DFT results

DFT-r2SCAN run on crystalline NiPt on an amorphous ZrO2 substrate, with 4.5 interfacial O atoms per nm² (remark: a learned potential made the glass) finished: workfunction of the detached gate metal = 6.098 eV, unrelaxed work of adhesion = 1.819 J m-2
DFT-r2SCAN run on crystalline Os3Pt on an amorphous HfSiO4 substrate, with 2 interfacial O atoms per nm² (remark: a learned potential made the glass) finished: workfunction of the detached gate metal = 5.698 eV, unrelaxed work of adhesion = 1.013 J m-2
DFT-r2SCAN run on PbSc on an amorphous HfSiO4 substrate (remark: a learned potential made the glass) finished: workfunction of the detached gate metal = 3.180 eV, unrelaxed work of adhesion = 1.513 J m-2
DFT-r2SCAN run on Ca3W on an amorphous ZrO2 substrate (remark: a learned potential made the glass) finished: workfunction of the detached gate metal = 2.911 eV
DFT-r2SCAN run on Pt on an amorphous HfO2 substrate (remark: a learned potential made the glass) finished: workfunction of the detached gate metal = 5.377 eV, unrelaxed work of adhesion = 1.492 J m-2
DFT-r2SCAN run on Al3Mg on an amorphous Al2O3 substrate (remark: a learned potential made the glass) finished: workfunction of the detached gate metal = 3.729 eV, unrelaxed work of adhesion = 1.648 J m-2
DFT-r2SCAN run on crystalline VC on amorphous ZrO2 with 7 O/nm² between them (remark: a learned potential made the glass) finished: workfunction of the detached gate metal = 5.865 eV
DFT-r2SCAN run on crystalline TaW on an amorphous HfO2 substrate, with 7 interfacial O atoms per nm² (remark: a learned potential made the glass) finished: workfunction of the detached gate metal = 5.338 eV, unrelaxed work of adhesion = 2.383 J m-2
DFT-r2SCAN run on crystalline HfTaC2 on an amorphous HfO2 substrate, with 7 interfacial O atoms per nm² (remark: a learned potential made the glass) finished: workfunction of the detached gate metal = 5.075 eV
DFT-r2SCAN run on Sn3Mo on an amorphous Al2O3 substrate (remark: a learned potential made the glass) finished: workfunction of the detached gate metal = 4.270 eV, unrelaxed work of adhesion = 0.400 J m-2